- double perovskite Ca2NiWO6: derived from Berry phases for the Born charges (r2SCAN+U) largest principal component of the Born dynamical charge on tungsten 7.66 e